Calculated properties

When monoclinic SnGe3Se4 (Cm, No. 8) is calculated with r²SCAN+rVV10, the unit cell volume (16 atoms) is 462.7 Å³. We ran r²SCAN on cubic RbFeO2 (Fd-3m, No. 227) and found that its unit cell volume is 598.1 Å³ and its number of atoms in the cell is 32. When orthorhombic Hg2SnSiP4 (Ama2, No. 40) is calculated with GGA-PBEsol, the unit cell volume (32 atoms) is 738.0 Å³. We ran GGA-PBEsol on monoclinic Sn3In2Se3Te3 (C2/m, No. 12) and found that its unit cell volume (22 atoms) is 621.7 Å³. We ran r²SCANh on orthorhombic GeSeS (I2_12_12_1, No. 24) and found that its unit cell volume (12 atoms) is 313.2 Å³ and its volume per atom is 26.10 Å³. When rhombohedral KCu4As2 (R-3m, No. 166) is calculated with r²SCAN, the unit cell volume (hexagonal axes, 21 atoms) is 374.4 Å³. When AgLaCdF6 (P-6) is calculated with GGA-PBEsol, the unit cell volume (9 atoms) is 121.0 Å³ and the volume per atom is 13.44 Å³. When orthorhombic Eu2GeAs2 (Cmc2_1, No. 36) is calculated with GGA-PBEsol, the unit cell volume (Z = 4) is 480.5 Å³. We ran HSE06+D3 on monoclinic Ta3VS10 (Pm, No. 6) and found that its unit cell volume (14 atoms) is 393.0 Å³. When trigonal NbSiC2 (P3m1, No. 156) is calculated with GGA-PBE, the unit cell volume (12 atoms) is 148.2 Å³. We ran r²SCAN-L on CsCl-type RuSi (Pm-3m, No. 221) and found that its unit cell volume (2 atoms) is 25.14 Å³. When trigonal Ta4W5 (P-3m1, No. 164) is calculated with r²SCAN, the unit cell volume is 150.1 Å³, the number of atoms in the cell is 9 and the volume per atom is 16.68 Å³. We ran GGA-PBE on orthorhombic YVSi2 (Pmc2_1, No. 26) and found that its unit cell volume (Z = 2) is 139.5 Å³. When YC2 (Fmmm) is calculated with r²SCAN, the unit cell volume (Z = 4) is 167.1 Å³ and the volume per atom is 13.93 Å³. When monoclinic NaB3O5 (Cc, No. 9) is calculated with r²SCAN, the unit cell volume (Z = 4) is 388.1 Å³. When tetragonal Ti4WMn5 (P4/mmm, No. 123) is calculated with r²SCAN (remark: doubtful), the unit cell volume is 133.7 Å³ and the number of atoms in the cell is 10. We ran HSE on monoclinic Ca2Te7O16 (C2, No. 5) and found that its unit cell volume is 889.0 Å³, its number of atoms in the cell is 50 and its volume per atom is 17.78 Å³. When HfMoS3Te (P3m1) is calculated with rev-vdW-DF2, the unit cell volume (Z = 1) is 127.1 Å³ and the volume per atom is 21.18 Å³. We ran GGA-PBE on HfSiO4 (F-43m) and found that its unit cell volume (Z = 4) is 552.7 Å³. When orthorhombic ZnTiNiO4 (Imma, No. 74) is calculated with PET-OMat-S (machine-learned potential), the unit cell volume (Z = 4) is 306.1 Å³. We ran r²SCAN on orthorhombic MoFeB2 (Pnma, No. 62) and found that its unit cell volume (Z = 4) is 146.6 Å³. When tetragonal Zn4NiCuGa2 (P4/mmm, No. 123) is calculated with GGA-PBEsol, the unit cell volume is 109.8 Å³ and the number of formula units Z is 1. When Mg4Te3Se (P-43m) is calculated with r²SCAN, the unit cell volume is 253.4 Å³ and the number of atoms in the cell is 8. We ran r²SCAN on orthorhombic CuBe2Al4 (Cmcm, No. 63) and found that its unit cell volume (28 atoms) is 367.1 Å³ and its volume per atom is 13.11 Å³. We ran r²SCAN+U on alpha-Sr2CrO4 (I4/mmm) and found that its unit cell volume (Z = 2) is 182.7 Å³. We ran r²SCAN on hexagonal BaCo3O6 (P6_3/m, No. 176) and found that its unit cell volume (20 atoms) is 254.2 Å³ and its volume per atom is 12.71 Å³. When orthorhombic RhIrNi2Al4 (Pmm2, No. 25) is calculated with AM05, the unit cell volume is 100.5 Å³, the number of formula units Z is 1 and the volume per atom is 12.56 Å³. When rhombohedral Y2Ni15Ir2 (R-3m, No. 166) is calculated with r²SCAN, the unit cell volume (hexagonal axes) is 722.8 Å³, the number of atoms in the cell is 57 and the volume per atom is 12.68 Å³. When Ca5Ga4Sn (P4/mmm) is calculated with r²SCAN+rVV10, the unit cell volume (10 atoms) is 247.0 Å³. We ran r²SCAN on cubic Nb6InAl (Pm-3, No. 200) and found that its unit cell volume (8 atoms) is 144.3 Å³ and its volume per atom is 18.04 Å³. We ran r²SCAN on Zn3Sb2 (C2/m) and found that its unit cell volume is 506.6 Å³ and its number of formula units Z is 4. When chalcopyrite LiInTe2 is calculated with GGA-PBEsol, the unit cell volume is 518.8 Å³ and the number of atoms in the cell is 16.